Computed values

At the PBEsol+U level, BaYCuFeO5 (No. 99) shows an elastic constant (C11) of 266 GPa, an elastic constant (C12) of 159 GPa, an elastic constant (C13) of 69.7 GPa, an elastic constant (C33) of 133 GPa, an elastic constant (C44) of 49.8 GPa and an elastic constant (C66) of 120 GPa.
At the r2SCAN level, BiAuOS (C2/m) shows an elastic constant (C44) of 45.3 GPa, an elastic constant (C55) of 18.3 GPa, an elastic constant (C66) of 23.1 GPa, an elastic constant (C15) of 21.6 GPa, an elastic constant (C25) of 15.4 GPa and an elastic constant (C35) of 12.0 GPa.
According to r2SCAN, RbSmP4O12 (No. 15) has an elastic constant (C46) of 8.3 GPa.
According to r2SCAN, silicon carbide (No. 186) has an elastic constant (C11) of 524 GPa, an elastic constant (C12) of 110 GPa, an elastic constant (C13) of 51.5 GPa, an elastic constant (C33) of 575 GPa and an elastic constant (C44) of 174 GPa.
According to r2SCAN, La2MnIr4As3 (No. 115) has an elastic constant (C11) of 245 GPa, an elastic constant (C12) of 112 GPa, an elastic constant (C13) of 124 GPa, an elastic constant (C33) of 246 GPa, an elastic constant (C44) of 74.3 GPa and an elastic constant (C66) of 71.4 GPa.
At the r2SCAN level, Sc5Mg4Pt4 (I4/m) shows an elastic constant (C11) of 108 GPa, an elastic constant (C12) of 81.3 GPa, an elastic constant (C13) of 79.8 GPa, an elastic constant (C33) of 133 GPa, an elastic constant (C44) of 35.2 GPa and an elastic constant (C66) of 18.4 GPa.
According to r2SCAN, Cu2In2SiS6 (Cc) has an elastic constant (C44) of 25.1 GPa, an elastic constant (C55) of 30.5 GPa, an elastic constant (C66) of 24.6 GPa, an elastic constant (C15) of -1.3 GPa, an elastic constant (C25) of -1.8 GPa and an elastic constant (C35) of 6.0 GPa.
At the r2SCAN level, pyrite-type tin dioxide (No. 205) shows an elastic constant (C11) of 377 GPa, an elastic constant (C12) of 156 GPa and an elastic constant (C44) of 122 GPa.
According to r²SCAN+U+rVV10, FeTa2F12 (No. 2) has an elastic constant (C24) of 1.7 GPa, an elastic constant (C25) of 0.7 GPa, an elastic constant (C26) of 0.1 GPa, an elastic constant (C34) of -0.5 GPa, an elastic constant (C35) of -3.6 GPa and an elastic constant (C36) of 1.7 GPa.
According to r2SCAN, Ca2Pd2Ga (C2/c) has an elastic constant (C44) of 26.3 GPa, an elastic constant (C55) of 36.9 GPa, an elastic constant (C66) of 35.9 GPa, an elastic constant (C15) of -12.0 GPa, an elastic constant (C25) of 5.5 GPa and an elastic constant (C35) of -10.9 GPa.
According to r²SCAN+rVV10, MgSiS3 (No. 11) has an elastic constant (C46) of 1.0 GPa.
According to r2SCAN, Bi6HfO8(PO4)2 (No. 5) has an elastic constant (C44) of 33.9 GPa, an elastic constant (C55) of 35.9 GPa, an elastic constant (C66) of 9.1 GPa, an elastic constant (C15) of -12.9 GPa, an elastic constant (C25) of -7.6 GPa and an elastic constant (C35) of -13.5 GPa.
At the r2SCAN level, Pd6PtZn (No. 225) shows an elastic constant (C11) of 232 GPa, an elastic constant (C12) of 173 GPa and an elastic constant (C44) of 78.0 GPa.
At the r²SCAN+U level, NiMnTi2O6 (No. 146) shows an elastic constant (C15) of 6.5 GPa.
According to r²SCAN+rVV10, BaSi2As2 (No. 105) has an elastic constant (C11) of 122 GPa, an elastic constant (C12) of 21.1 GPa, an elastic constant (C13) of 35.8 GPa, an elastic constant (C33) of 105 GPa, an elastic constant (C44) of 40.8 GPa and an elastic constant (C66) of 29.6 GPa.
At the r2SCAN level, Ag5InF8 (No. 12) shows an elastic constant (C46) of 0.2 GPa.